Computed values

Q: What does DFT (r2SCAN) give for V$_{12}$MoGe$_3$ in Pmmm?
A: The hyperbolic window width is 0.00 eV and the mean ε2 over 800–2500 nm (interband only, no Drude term) is 66.

Task: estimate the DFT (r2SCAN) result for Sc$_2$MgPd$_4$In in P4/mmm.
Answer: hyperbolic window width 0.00 eV and mean ε2 over 800–2500 nm (interband only, no Drude term) 24

Q: What does DFT (r2SCAN) give for Sr$_2$Pd$_3$Zn$_5$ in Ibam?
A: The hyperbolic window width is 0.00 eV and the mean ε2 over 800–2500 nm (interband only, no Drude term) is 38.

Q: What does DFT (r2SCAN) give for PtAu3Zn8 in Fmmm?
A: The hyperbolic window width is 0.00 eV and the mean ε2 over 800–2500 nm (interband only, no Drude term) is 27.

Q: What does DFT (r2SCAN) give for Sc$_6$ZnP$_2$ in P$\bar{6}$2m?
A: The hyperbolic window width is 0.00 eV and the mean ε2 over 800–2500 nm (interband only, no Drude term) is 21.

Q: What does DFT (r2SCAN) give for EuNi$_5$In in R$\bar{3}$m?
A: The hyperbolic window width is 0.00 eV and the mean ε2 over 800–2500 nm (interband only, no Drude term) is 53.

Q: What does DFT (r2SCAN) give for Sr$_2$PdAg$_3$Zn$_4$ in P$\bar{4}$m2?
A: The hyperbolic window width is 0.00 eV and the mean ε2 over 800–2500 nm (interband only, no Drude term) is 40.

Q: What does DFT (r2SCAN) give for Ca3Ni2Ga4 in C2/m?
A: The hyperbolic window width is 0.00 eV and the mean ε2 over 800–2500 nm (interband only, no Drude term) is 32.

Q: What does DFT (r2SCAN) give for LaAuAsO in P4/nmm?
A: The hyperbolic window width is 0.41 eV and the mean ε2 over 800–2500 nm (interband only, no Drude term) is 9.8.

Task: estimate the DFT (r2SCAN) result for BaAu$_2$Zn$_5$ in Immm.
Answer: hyperbolic window width 0.00 eV and mean ε2 over 800–2500 nm (interband only, no Drude term) 41

Q: What does r2SCAN+rVV10 give for Th$_6$RuTe$_2$ in P$\bar{6}$2m?
A: The hyperbolic window width is 0.00 eV and the mean ε2 over 800–2500 nm (interband only, no Drude term) is 65.

Q: What does DFT (r2SCAN) give for La$_2$NiS in Cmcm?
A: The hyperbolic window width is 0.00 eV and the mean ε2 over 800–2500 nm (interband only, no Drude term) is 26.